Cu2In2SiS6 in Cc, electrons
functional: r2SCAN with spin–orbit coupling
remark: The undoped crystal's own electrons and holes change the coefficient by 10 μV/K or more up to 10¹⁸ per cm³ at 900 K, and the second set's often at heavier doping and lower temperature too. Those values hang on the gap, and on giving electrons and holes the same relaxation time. r2SCAN usually makes a gap too narrow. HSE06 gives these bands a gap of 1.69 eV
Seebeck coefficient at 900 K and a carrier concentration of 1e+18 cm⁻³: -394 uV/K
Seebeck coefficient at 900 K and a carrier concentration of 1e+19 cm⁻³: -262 uV/K
Seebeck coefficient at 900 K and a carrier concentration of 1e+20 cm⁻³: -106 uV/K